We ran HSE06 + SOC on hole-type charge carriers in TcO3F in P21/c, No. 14 (remark: The holes are so heavy that they may hop rather than move in bands, which the calculation assumes) and found that its maximum power factor divided by relaxation time at 300 K is 14 ×10¹⁰ W/(m K² s).
We ran r2SCAN's bands fitted to HSE06's (with spin-orbit coupling) on zinc-blende GaP in F-43m, No. 216 and found that its input bandgap (HSE06+SOC) is 2.22 eV.
When RhIrCuGe in F-43m, No. 216 is calculated with r2SCAN, the density of states at the Fermi level is 0.31 per eV per atom.
We ran r2SCAN on a neutral Ba vacancy defect in BaCu2O2 in I41/amd, No. 141 (in the barium-rich limit) and found that its energy of formation with atoms fixed at their unrelaxed positions is 6.58 eV and its Δμ_tot is 2 Bohr magnetons.
We ran HSE06 on Rb2Er2PaTe6 in C2/m, No. 12 (remark: 4f levels left out) and found that its calculated VBM–CBM gap is 2.0 eV.
When a neutral Te vacancy (site 4 of 4) in Cd4Hg3Se3Te4 in Cm (42-atom cell) is calculated with r2SCAN+rVV10, the calculated largest gap near EF is 0.210 eV and the calculated HOMO-LUMO energy gap ΔEHL is 0.210 eV.
We ran HSE06 on C on P's site in Zn2Sn2As3P in C2 and found that its (-/0) thermodynamic transition level above the valence band edge is 0.02 eV and its (-/0) thermodynamic transition level below the conduction band edge is 0.95 eV.
We ran r2SCANh on TiPoO4 in Cc, No. 9 (remark: without LO-TO splitting) and found that its highest optical phonon frequency at Γ is 742 cm-1.
We ran r2SCAN on YRu2Al2B in P4/mmm, No. 123 and found that its intensity reflection coefficient at 450 nm is 36 %, its intensity reflection coefficient at 550 nm is 39 %, its intensity reflection coefficient at 633 nm is 41 % and its intensity reflection coefficient at 650 nm is 42 %.
We ran r2SCAN+rVV10 on a-Te47S33P15Ge5 (remark: a learned potential made the glass; the alloy has partly unmixed; this method failed its lab check; its conductivities tend to be low) and found that its kAF (T = 300 K) is 0.135 W m-1 K-1 and its thermal diffusivity at 300 K is 0.110 mm²/s.
We ran r2SCAN+rVV10 on C10H10Br2N2Pd in C2/m, No. 12 (ε_biax = -3% in the (100) plane) and found that its longest H–X distance (X = first-shell neighbor) is 1.085 Å.
We ran r2SCAN+rVV10 on rock-salt EuSe and found that its 5d-projected local density of states at the Fermi level per eV per europium atom is 0.047, its 4f-projected local density of states at the Fermi level per eV per europium atom is 0.47 and its 4p-projected local density of states at the Fermi level per eV per selenium atom is 0.034.
We ran r2SCAN+rVV10 on Ba2SnTe2S2 in P21/m, No. 11 and found that its formation energy relative to the convex hull is 0.0 meV per atom, its atomisation energy per atom is 4.26 eV/atom, its ρ is 5.09 g/cm3 and its heat of formation with spin-orbit effects included is -1.530 eV/atom.
We ran r2SCAN on LiBaPO4 in P31c, No. 159 and found that its elastic modulus c11 is 92.4 GPa, its elastic modulus c12 is 70.3 GPa, its elastic modulus c13 is 46.4 GPa, its elastic modulus c33 is 156 GPa, its elastic modulus c44 is 40.6 GPa and its elastic modulus c15 is -12.5 GPa.
When InGaO3 in R-3 is calculated with HSE06, the calculated VBM–CBM gap is 3.4 eV. Experiment gives InGaO3 (β-Ga2O3 type, C2/m) a band gap of 3.3 eV (approximate).
When CaIn2N2 in R-3m, No. 166 is calculated with r2SCAN, the elastic modulus c11 is 227 GPa, the elastic modulus c12 is 71.3 GPa, the elastic modulus c13 is 42.5 GPa, the elastic modulus c33 is 181 GPa, the elastic modulus c44 is 13.4 GPa and the elastic modulus c14 is 20.4 GPa.
We ran r2SCAN on SrNiZn in C2/m, No. 12 and found that its Ni–Ni nearest-neighbor distance is 2.40 Å, its distance between the nearest nickel and zinc atoms is 2.47 Å and its distance between the nearest strontium and nickel atoms is 3.07 Å.
When SrLa2Ag2 in P4/mbm, No. 127 is calculated with r2SCAN, the enthalpy of formation is -0.2 eV/atom.
When BaCu2BiSb in P4/nmm, No. 129 is calculated with r2SCAN+rVV10, the ρλ product along the least favorable axis is 59.9 ×10⁻¹⁶ Ω m².
We ran revPBE0 on Rb3K2AgSb2 in R-3m, No. 166 and found that its polycrystalline shear modulus in the Voigt-Reuss-Hill approximation is 6.63 GPa, its Young's modulus (Voigt–Reuss–Hill average) is 17.14 GPa, its elastic constant C11 is 27.05 GPa, its elastic constant C12 is 10.27 GPa, its elastic constant C13 is 3.82 GPa and its elastic constant C33 is 33.98 GPa.
We ran r2SCAN on Nb5GaSi2 in I4/mcm, No. 140 and found that its volume per atom is 16 A^3/atom.
When SrCu4Zn4 in I4/m, No. 87 is calculated with r2SCAN, the volume per atom is 17 A^3/atom.
When Ba2P2S6 in P21/c, No. 14 is calculated with HSE06, the electronic contribution to the dielectric constant is 4.48, the real part of the refractive index is 2.12, the n_max − n_min is 0.086, the sub-bandgap reflectance is 0.129 and the electronic polarizability is 32.7 Å³ per formula unit.
We ran r2SCAN on SrHCl in P4/nmm, No. 129 (temperature: 300 K) and found that its lattice thermal conductivity (kL) is 4.3 W m-1 K-1, its κL (isotopically pure) is 4.4 W m-1 K-1, its lattice thermal conductivity at a crystallite size of 100 nm is 3.5 W m-1 K-1, its lattice thermal diffusivity αL is 2.8 mm²/s, its volumetric specific heat at constant volume is 1.55 MJ/(m³ K) and its heat-capacity-weighted relative anharmonic linewidth (% of phonon frequency) is 2.0.